DFT results

With r²SCAN, we obtain for ZrMn2P2 (space group I4/mmm) a bulk modulus of 135 GPa.
Calculations on CsRb3Np2S6 (space group C2/m) with r2SCAN+rVV10 yield an average net Bader charge per Cs atom of 0.76 e, an average net Bader charge per Rb atom of 0.81 e, an average net Bader charge per Np atom of 2.05 e and an average net Bader charge per S atom of -1.21 e.
With HISS, we obtain for 3R-CuInO2 (under uniaxial strain of +1.5% in the [11-20] direction, other dimensions fixed) a min. optical phonon freq. at Γ (imag. as negative) of 128.3 1/cm.
Calculations on K2BaTa2O7 (space group I4/mmm) with HSE06 yield a computed band-gap energy of 3.59 eV.
With r²SCAN, we obtain for YMg4Ag5 (space group P4/mmm, No. 123) an imaginary part of the interband dielectric function at 0.5 eV of 84, an imaginary part of the interband dielectric function at 0.75 eV of 30, an imaginary part of the interband dielectric function at 1 eV of 16, an imaginary part of the interband dielectric function at 1.25 eV of 12, an imaginary part of the interband dielectric function at 1.5 eV of 8.9 and an imaginary part of the interband dielectric function at 2 eV of 10.
With r2SCAN+D3(BJ)-ATM, we obtain for BeCdSeTe (space group Pmm2, No. 25) an average ε∞ of 6.817 and a directionally averaged long-wavelength refractive index of 2.611.
Calculations on HfZn2Ga2 (space group Cmcm, No. 63) with r²SCAN yield a worst-axis resistivity scaling figure of merit ρ0 × λ of 31.5 ×10⁻¹⁶ Ω m².
With r²SCAN, we obtain for AgAu2Zn2 (space group C2/m) a worst-axis resistivity scaling figure of merit ρ0 × λ of 12.5 ×10⁻¹⁶ Ω m².
With HSE06, we obtain for CrSCl (space group Pmmn, No. 59) a computed band-gap energy of 1.88 eV.
Calculations on Sc3Pt2 (space group R-3) with r²SCAN yield a scandium 3d density of states at the Fermi energy per eV per scandium atom of 1.22 and a platinum 5d density of states at the Fermi energy per eV per platinum atom of 0.12.
Calculations on C14H14CuN4O6 (space group P-1) with r2SCAN+rVV10 yield an effective valence band density of states (300 K) of 4.3e+20 cm⁻³, an energy separation to the next valence band of the same spin of 0.43 eV and an absolute VBM↑–VBM↓ separation of 0.41 eV.
Calculations on PbBeZn2S4 (space group P3m1) with LDA yield an electron effective mass m* of 0.89 m_0.
Calculations on La2AsS (space group P4/mmm, No. 123) with r2SCAN+rVV10 yield an average imaginary part of the interband relative permittivity (800–2500 nm) of 2.3.
Calculations on gamma-CsPbI3 with r2SCAN+rVV10 shifted to the HSE06 gap yield a refractive index n along [100] at λ = 589 nm of 2.49, a n (E ∥ b, λ = 589 nm) of 2.57 and a refractive index along the c axis at 589 nm of 2.46. When CsPbI3 (phase not stated) is measured, the refractive index is 2.46 (at 435 nm).
With r²SCAN, we obtain for IrGeP (space group Pmn21, No. 31) (600 K) a median heat-carrier MFP of 46 nm, a v_median of heat-carrying phonons of 2.8 km s⁻¹ and a median lifetime of heat-carrying phonons of 15 ps.
Calculations on the (3-2-12) facet of Ge3Ir2S3 (space group R-3, No. 148) with r²SCAN (remark: may be polar) yield a surface energy σ of 1.11 J/m^2.